Simulation summary

| Compound | Space group | Theory | Remark | Result |
|---|---|---|---|---|
| nickel (Ni) | - | DFT-LDA | - | conventional cell volume (4 atoms) 40.17 Å³ |
| NbNaS₆ | Cc | r2SCAN+rVV10 | - | conventional cell volume 685.8 Å³; number of atoms in the cell 32 |
| barium digermanate (BaGe₂O₅) | Cmce | HSE | - | conventional cell volume (Z = 8) 787.8 Å³ |
| In₂Ta₂CS₂ | R3̄m | vdW-DF3-opt2 | - | conventional cell volume (hexagonal axes) 397.5 Å³; number of formula units Z 3 |
| Sn₂SeTe | R3̄m | GGA-PBE | - | conventional cell volume (hexagonal axes) 368.0 Å³; number of formula units Z 3 |
| Cu₂Sc | I4/mmm | vdW-DF-cx | - | conventional cell volume (6 atoms) 88.02 Å³; volume per atom 14.67 Å³ |
| CoFe7 | Fm-3m | GGA-PBEsol | doubtful | conventional cell volume 320.4 Å³; number of atoms in the cell 32 |
| VSn2 | P6222 | r2SCAN+rVV10 | - | conventional cell volume (Z = 3) 175.1 Å³ |
| GaAcO₃ | R3̄c | HSE | - | conventional cell volume (hexagonal axes, Z = 6) 367.5 Å³ |
| LuNaRb₂Br₆ | I4/m | r2SCAN+rVV10 | - | conventional cell volume 660.4 Å³; number of formula units Z 2; volume per atom 33.02 Å³ |
| MoNb | P2/m | MACE-MPA-0 (machine-learned potential) | - | conventional cell volume 101.3 Å³; number of formula units Z 3; volume per atom 16.88 Å³ |
| AuCu3-type Pd₃La | - | RPBE | - | conventional cell volume 78.29 Å³; number of formula units Z 1 |
| CoMo | P4/mmm | PET-OMAD-S (machine-learned potential) | - | conventional cell volume 25.11 Å³; number of formula units Z 1 |
| Zr2ZnN | P63/mmc | GGA-PBEsol | - | conventional cell volume (Z = 2) 127.3 Å³; volume per atom 15.91 Å³ |
| C1b PtMnSb | - | GGA-PBE | - | conventional cell volume 244.2 Å³; number of atoms in the cell 12 |
| Na3Li2BO4 | C2/c | GGA-PBE | - | conventional cell volume 417.2 Å³; number of atoms in the cell 40 |